Computed values

1. beryllium complexed with phosphorus in Al8Ga27In1N36: VASP (PBE+U) level above the valence edge 0.8757 eV, DLTS peak temperature 381 K, luminescence energy 2.30 eV, radiative electron capture coefficient 0.853 10⁻¹³ cm³/s